Formula & Space group & Case & Theory & Result \\
\hline
ScAsS3 & Pnma & F on S's site, site 4c at 0.49 0.25 0.62 & r²SCAN+rVV10 with HSE06 band edges & (+/0) level relative to the valence band maximum 1.56 eV; (+/0) level's depth below the conduction band minimum 0.03 eV \\
MoW$_{3}$O$_{12}$ & No. 107 & +2.4% axial strain along [100] at fixed cross-section & DFT-PBEsol & calculated smallest direct gap 0.347 eV \\